r2SCAN+U+rVV10 run on NaAgFeBr5 in No. 15 finished: unit cell volume (32 atoms) = 954.6 Å³
PET-OMAD-S+D3(BJ) (machine-learned potential) run on ordered HgSe0.5Te0.5 in No. 31 finished: unit cell volume (8 atoms) = 238.4 Å³, volume per atom = 29.81 Å³
SevenNet-0 (machine-learned potential) run on In3Al2PAs4 in No. 160 finished: unit cell volume (hexagonal axes) = 790.1 Å³, number of formula units Z = 3
DFT-r2SCAN run on K2CuFeF6 in No. 225 finished: unit cell volume = 548.8 Å³, number of formula units Z = 4
MACE-MPA-0 (machine-learned potential) run on Cd2ZnTe3 in P63mc finished: unit cell volume (Z = 2) = 412.9 Å³
DFT-r2SCAN run on CaV4CoInSi in No. 51 finished: unit cell volume = 1097 Å³, number of formula units Z = 8, volume per atom = 17.14 Å³
DFT-PBEsol run on Zn2SeS in No. 115 finished: unit cell volume = 82.92 Å³, number of formula units Z = 1
PET-OMat-S (machine-learned potential) run on HoKSe2 in No. 166 finished: unit cell volume (hexagonal axes) = 351.5 Å³, number of atoms in the cell = 12
SevenNet-0 (machine-learned potential) run on Co2AuCuN in P4/mmm finished: unit cell volume (5 atoms) = 57.74 Å³
optB88-vdW run on Cd2BN2Cl in No. 15 finished: unit cell volume (Z = 4) = 405.1 Å³
PET-OMat-S+D3(BJ) (machine-learned potential) run on SnTiBr6 in No. 12 finished: unit cell volume = 491.3 Å³, number of atoms in the cell = 16
DFT-PBEsol run on α-ThSi2-type LaGe2 in No. 141 finished: unit cell volume (Z = 4) = 279.2 Å³, volume per atom = 23.27 Å³
DFT-r2SCAN run on NaScBr4 in No. 13 finished: unit cell volume (Z = 2) = 359.3 Å³
DFT-r2SCAN run on AcPt in Pnma finished: unit cell volume (8 atoms) = 222.6 Å³
HISS+SOC run on InAlP2 in I-42d finished: unit cell volume = 360.7 Å³, number of formula units Z = 4, volume per atom = 22.54 Å³
DFT (LDA) run on MgGa2Te4 in No. 166 finished: unit cell volume (hexagonal axes) = 628.3 Å³, number of formula units Z = 3